At the DFT-r2SCAN level, TiHf3RbN5 (P3m1, no. 156) shows a magnetic moment of 0.0 μB per atom. According to r²SCAN+U, NiGeB2O6 (R-3, no. 148) (remark: the magnetic order is undecided) has a magnetic moment of 0.2 μB per atom. According to DFT-r2SCAN, CrMn2Rh9 (P4/mmm) has a magnetic moment of 0.1 μB per atom. At the r²SCAN+U level, PbBiPuO6 (P-31c) shows a magnetic moment of 0.0 μB per atom. According to DFT-r2SCAN, PtCuO2 (Pmmm, no. 47) has a magnetic moment of 0.0 μB per atom. According to DFT-r2SCAN, SnAl2ZnN4 (P-42m, no. 111) has a magnetic moment of 0.0 μB per atom. According to DFT-r2SCAN, Nb5AlSn2 (I4/mcm) has a magnetic moment of 0.0 μB per atom. At the DFT-r2SCAN level, Ba3YbNb2O9 (P-3m1) shows a magnetic moment of 0.0 μB per atom. According to r²SCAN+U, Pu2CeBr8 (Cm, no. 8) has a magnetic moment of 0.0 μB per atom. At the r²SCAN+rVV10 level, GaSbS4 (I-4) shows a magnetic moment of 0.0 μB per atom. At the B3LYP level, Mn3Al2Si3O12 (Ia-3d) (remark: in its own antiferromagnetic order) shows a magnetic moment of 0.0 μB per atom. At the LDA+SOC level, NiCo3 (R-3m, no. 166) (under biaxial strain of +3% in the (0001) plane, other dimensions fixed) shows a magnetic moment of 1.4 μB per atom. According to DFT-r2SCAN, Mo3N2 (C2/m, no. 12) has a magnetic moment of 0.0 μB per atom. According to DFT-r2SCAN, InAg2Ba5 (I4/mcm, no. 140) has a magnetic moment of 0.1 μB per atom. According to DFT-r2SCAN, BiNiIO6 (P-31c) has a magnetic moment of 0.0 μB per atom. At the DFT-PBEsol level, CoSi (cobalt monosilicide) (Immm, no. 71) (cell parameters taken from RuSi) shows a magnetic moment of 0.1 μB per atom. At the DFT-r2SCAN level, PtSc2Si2 (C2/m, no. 12) shows a magnetic moment of 0.1 μB per atom. According to r²SCAN+U+rVV10, Tl2MoBr6 (I4/m) has a magnetic moment of 0.0 μB per atom. According to DFT-r2SCAN, Pt8Cr2Mo (C2/m, no. 12) has a magnetic moment of 0.0 μB per atom. According to DFT-r2SCAN, Ni5SiTe2 (I4/mmm, no. 139) has a magnetic moment of 0.0 μB per atom. According to DFT-r2SCAN, PoO2 (polonium dioxide) (P42/mmc, no. 131) has a magnetic moment of 0.0 μB per atom. According to r²SCAN+rVV10, iridarsenite (IrAs2) (P21/c) has a magnetic moment of 0.0 μB per atom. According to DFT-PBEsol, Sr3ReO6 (I4/m) has a magnetic moment of 0.1 μB per atom. At the DFT-r2SCAN level, D019 Co3Nb shows a magnetic moment of 0.0 μB per atom. When Co3Nb (C15, Fd-3m) is measured, the saturation moment per atom is 0.128 μB. According to DFT-r2SCAN, Ag2MgSr (P63/mmc, no. 194) has a magnetic moment of 0.0 μB per atom. At the DFT-r2SCAN level, Ni2LaSi (Cmcm, no. 63) shows a magnetic moment of 0.0 μB per atom. At the r²SCAN+rVV10 level, Ag3CeBr8 (R-3m, no. 166) shows a magnetic moment of 0.1 μB per atom. According to rev-vdW-DF2, niobium iron antimonide half-Heusler has a magnetic moment of 0.0 μB per atom. According to r²SCAN+rVV10, CaCe2Br6 (C2/m) has a magnetic moment of 0.4 μB per atom. According to DFT-r2SCAN, Pb3CdTm2 (Cmmm, no. 65) (remark: 4f moments left out) has a magnetic moment of 0.0 μB per atom. According to DFT-PBEsol, Pa3Si (Pm-3m, no. 221) has a magnetic moment of 0.0 μB per atom. According to DFT-PBEsol, UFeAs2 (P4/nmm) (+2% uniaxial strain along [100]) (remark: doubtful) has a magnetic moment of 0.1 μB per atom.